First-principles data

When Pt2In3 [P-3m1] is calculated with r2SCAN, the mean on site force constant (Pt) is 104 N/m and the mean on site force constant (In) is 116 N/m. When IrSi3P2 [P1] is calculated with r2SCAN, the electron Frohlich coupling is 0.123, the electron polaron binding is 4.5 meV, the electron polaron mass is 0.31 m_e, the hole Frohlich coupling is 0.148, the hole polaron binding is 5.4 meV and the hole polaron mass is 0.57 m_e. We ran r2SCAN on MnIrPt14 [Amm2] and found that its theoretical band gap is 0.0 eV. We ran the study of a defect in HSE06 (with r2SCAN+rVV10's lattice and size correction) on S vacancy in Ag2CdSiS4 [I-4] and found that its defect's donor level by HSE06, below the conduction-band bottom is 1.86 eV, its defect's acceptor level by HSE06, above the valence-band top is 2.09 eV and its distance of the anion vacancy's deepest level from a band edge, by HSE06 is 0.59 eV. When the Mössbauer hyperfine parameters of 119Sn in YRhSn [P-62m] is calculated with r2SCAN, the isomer shift against CaSnO3 or SnO2 (Sn) is 1.70 mm/s, the quadrupole splitting (Sn) is 0.70 mm/s, the field gradient Vzz (Sn) is -8.11 ×10²¹ V/m² and the field gradient's asymmetry (Sn) is 0.51. We ran r2SCAN on ordered CaPt2Ga1.5Al0.5 [P-4m2] and found that its volume is 18 Å³/atom. When Ca2Ga [P-62m] is calculated with r2SCAN, the colour CIELAB (L*) is 85, the colour CIELAB (a*) is -1, the colour CIELAB (b*) is 18 and the colour CIELAB (C*) is 18. When YMn4B4 [P2/c] is calculated with r2SCAN, the mean Bader charge (Y) is 1.76 e, the mean Bader charge (Mn) is 0.46 e and the mean Bader charge (B) is -0.90 e. We ran r2SCAN+rVV10 on C14H15ClHg2I2N2OS [P-1] and found that its field gradient Vzz (O) is 16.4 ×10²¹ V/m², its field gradient's asymmetry (O) is 0.28, its quadrupole coupling size (O) is 10.1 MHz, its highest NQR line (O) is 2.99 MHz, its field gradient Vzz (S) is -19.4 ×10²¹ V/m² and its field gradient's asymmetry (S) is 0.32. When BaSnWO6 [P312] is calculated with r2SCAN, the density is 6.275 g/cm³, the mean distance to the nearest neighbour is 2.032 Å, the lattice constant a is 5.382 Å, the lattice constant c is 5.653 Å and the mean distance from the Sn site to its 6 nearest neighbours is 2.061 Å. When a film of MnSc on a-Al2O3 is calculated with r2SCAN (remark: a learned potential made the glass), the work function of the parted electrode is 3.003 eV and the unrelaxed work of separation is 3.100 J/m². We ran HSE06 on Cs3MoF6 [Fm-3m] and found that its sizes of the largest moments within atomic spheres (Mo) is 1.74 μB. When BaScSi [P4/nmm] is calculated with r2SCAN, the shear modulus is 19.2 GPa, the Young's modulus is 49.5 GPa, the Poisson ratio is 0.29, the density is 3.97 g/cm³, the hydrostatic bulk modulus is 38.9 GPa and the universal anisotropy index is 1.4. When Ca4Mn2O7 [Cmce] is calculated with r2SCAN+U (remark: without LO-TO splitting), the highest zone-center phonon frequency is 760 cm-1. We ran SCAN on ordered HfSi0.75Ge0.25 [Pm] and found that its density of states within about 0.4 eV of the Fermi level is 0.258 states/eV per atom. When CoRh3Ir4 [C2/m] is calculated with r2SCAN + spin-orbit coupling, the orbital moments (spins along b, Co) is 0.073 μB. When NaLiTlPO4 [I-4] is calculated with PBEsol, the volume is 13 Å³/atom. We ran r2SCAN + spin-orbit coupling on K2TlScCl6 [R3] and found that its valence spin splitting is 0.00 meV, its conduction spin splitting is 17 meV and its conduction spin splitting coefficient α is 0.19 eV Å. When Li3FeSiO5 [Pna21] is calculated with r2SCAN+U, the bulk modulus is 84 GPa. We ran HSE06 + spin-orbit coupling on hole-type charge carriers in PtSe2 [R-3m] and found that its Seebeck coefficient at 900 K (doping 1e+18 per cm³) is -136 μV/K, its Seebeck coefficient at 900 K (doping 1e+19 per cm³) is 363 μV/K, its Seebeck coefficient at 900 K (doping 1e+20 per cm³) is 278 μV/K and its Seebeck coefficient at 900 K (doping 1e+21 per cm³) is 106 μV/K. We ran r2SCAN on LaScRhSi2 [I-4m2] and found that its field gradient Vzz (La) is 0.20 ×10²¹ V/m², its field gradient's asymmetry (La) is 0.00, its quadrupole coupling size (La) is 1.01 MHz, its highest NQR line (La) is 0.217 MHz, its field gradient Vzz (Sc) is 1.32 ×10²¹ V/m² and its field gradient's asymmetry (Sc) is 0.00. We ran r2SCAN on BaCa6Mg [R-3m] and found that its mean Bader charge (Ba) is 0.54 e, its mean Bader charge (Ca) is 0.29 e and its mean Bader charge (Mg) is -2.30 e. When AgCuHgGeTe4 [I-4] (temperature: 300, bands: hse06, doping: 20) is calculated with Boltzmann transport at a constant relaxation time (r2SCAN's bands fitted to HSE06's, with spin-orbit coupling), the Seebeck coefficient with 10²⁰ electrons per cm³ at 300 K from the bands alone is -44 μV/K, the conductivity mass with 10²⁰ electrons per cm³ at 300 K is 0.20 mₑ, the complexity factor with 10²⁰ electrons per cm³ at 300 K is 2.0, the peak power factor with electrons at 300 K for 10 fs is 3.6 μW/(cm K²), the peak power factor with electrons at 300 K for 10 fs along the best axis is 4.0 μW/(cm K²) and the ratio of the best axis's peak power factor with electrons at 300 K to the worst axis's at that doping is 1.4. When Cs2CuNi3F12 [R-3m] is calculated with HSE06, the theoretical gap of one spin is 5.70 eV.